First-principles data

We ran DFT (r2SCAN) on NaCl-type neodymium mononitride(210) surface (top layer a half layer of NdN, then NdN) and found that its outward displacement of the outermost Nd atoms relative to the slab centre is -0.06 Å and its outward displacement of the outermost N atoms relative to the slab centre is -0.20 Å.

We ran DFT (r2SCAN) on the (100) surface of Cd2GeAs4 [Pnma] (ending in As over Cd2As) and found that its outward displacement of the outermost As atoms relative to the slab centre is 0.01 Å.

When the (010) surface of SrNi2Fe(PO4)3 [Imma] (ending in half a plane of O over half a plane of SrPO2, half a plane of O and NiO2) is calculated with r²SCAN+U, the outward displacement of the outermost O atoms relative to the slab centre is -0.17 Å.

When Rb₂Co₃S₄(112) surface [Ibam, no. 72] (top layer a half layer of Co, then RbS) is calculated with DFT (r2SCAN), the outward displacement of the outermost Co atoms relative to the slab centre is -0.42 Å.

We ran r²SCAN+rVV10 on InGaS₃(010) surface [Cmc2₁, no. 36] (top layer S, then S and Ga) and found that its outward displacement of the outermost S atoms relative to the slab centre is -0.01 Å.

We ran DFT (r2SCAN) on the (010) surface of Y3Ru [Pnma] (ending in Y over YRu) and found that its outward displacement of the outermost Y atoms relative to the slab centre is -0.09 Å.

We ran r²SCAN+rVV10 on ordered GeTe₀.₇₅Se₀.₂₅(010) surface [P2/c, no. 13] (top layer Te, then Se) and found that its outward displacement of the outermost Te atoms relative to the slab centre is 0.14 Å.

We ran DFT (r2SCAN) on CaBiO₃(010) surface [P2₁/c, no. 14] (top layer O, then O and CaO) and found that its outward displacement of the outermost O atoms relative to the slab centre is -0.54 Å.

We ran DFT (r2SCAN) on Mg₄VN₄(010) surface [P1̄, no. 2] (top layer Mg, then Mg and 2 N) and found that its outward displacement of the outermost Mg atoms relative to the slab centre is 0.00 Å.

We ran DFT (r2SCAN) on perovskite strontium germanate(211) surface (top layer a half layer of O, then SrGeO) and found that its outward displacement of the outermost O atoms relative to the slab centre is 0.38 Å.

We ran r²SCAN+U on Co(BF₄)F(100) surface [C2/c, no. 15] (top layer F, then F and CoBF) and found that its outward displacement of the outermost F atoms relative to the slab centre is 0.01 Å.

We ran DFT (r2SCAN) on C15 YCo₂(110) surface (top layer a half layer of Co, then YCo) and found that its outward displacement of the outermost Co atoms relative to the slab centre is -0.33 Å.

When RbYbS₂(0001) surface [R3̄m, no. 166] (top layer a half layer of Rb, then S) is calculated with r²SCAN+rVV10, the outward displacement of the outermost Rb atoms relative to the slab centre is -0.29 Å.

When Sn₅O₂(PO₄)₂(001) surface [P1̄, no. 2] (top layer O, then O and P) is calculated with DFT (r2SCAN), the outward displacement of the outermost O atoms relative to the slab centre is -0.48 Å.

When double perovskite NaLa₂IrO₆(010) surface (top layer O, then O and La) is calculated with DFT (r2SCAN), the outward displacement of the outermost O atoms relative to the slab centre is -0.34 Å.

When the (10-11) surface of AlB2-type YB2 [P6/mmm] (ending in B over Y) is calculated with DFT (r2SCAN), the outward displacement of the outermost B atoms relative to the slab centre is -0.31 Å.

When Zr₂V₂C₃(001) surface [C2/m, no. 12] (top layer V, then C) is calculated with DFT (r2SCAN), the outward displacement of the outermost V atoms relative to the slab centre is -0.09 Å.

When calcium molybdate(101) surface [I4₁/amd, no. 141] (top layer Ca, then 2 O) is calculated with DFT (r2SCAN), the outward displacement of the outermost Ca atoms relative to the slab centre is -0.36 Å.

When keatite silicon dioxide(001) surface (top layer a half layer of O, then a half layer of O, O, 3 Si, O, 2 O, 2 O, O, 3 Si, O, 2 O, 2 O, O, 3 Si, O and 2 O) is calculated with DFT (r2SCAN), the outward displacement of the outermost O atoms relative to the slab centre is -0.67 Å.

When Cs₃MnF₇(110) surface [P4/mbm, no. 127] (top layer a half layer of Cs₂F₂, then Cs) is calculated with r²SCAN+U, the outward displacement of the outermost Cs atoms relative to the slab centre is -0.38 Å and the outward displacement of the outermost F atoms relative to the slab centre is -0.30 Å.

When ordered Mg₀.₂Hg₀.₈Te(100) surface [I4̄m2, no. 119] (top layer MgHg₄Te₅, then MgHg₄Te₅) is calculated with r²SCAN+rVV10, the outward displacement of the outermost Mg atoms relative to the slab centre is -0.55 Å and the outward displacement of the outermost Hg atoms relative to the slab centre is -0.63 Å.

When a (111̄)-oriented surface of Ni₃Mo₂O₈(TeO₃) [C2/m, no. 12] (top layer O, then O and O) is calculated with r²SCAN+U, the outward displacement of the outermost O atoms relative to the slab centre is 0.03 Å.

When Ca₃Ir₃Zn(010) surface [Cmcm, no. 63] (top layer 2 Ca, then Ir) is calculated with DFT (r2SCAN), the outward displacement of the outermost Ca atoms relative to the slab centre is -0.19 Å.

When SrAl₂Si₂(0001) surface [P3̄m1, no. 164] (top layer a half layer of Sr, then Si) is calculated with DFT (r2SCAN), the outward displacement of the outermost Sr atoms relative to the slab centre is -0.34 Å.